AlCrO₃(AsO₄) (P1)
functional: DFT (r2SCAN)
volume of the unit cell (Z = 1): 120.8 Å³
volume per atom: 12.08 Å³

empressite (AgTe)
functional: PBE+D3
volume of the unit cell (32 atoms): 790.7 Å³

Cs₂AgBiCl₆ double perovskite (Fm3̄m)
functional: vdW-DF-cx
volume of the unit cell (Z = 4): 1250 Å³

B2 CoAl (Pm-3m)
functional: PET-OMat-S (machine-learned potential)
volume of the unit cell (2 atoms): 23.18 Å³
volume per atom: 11.59 Å³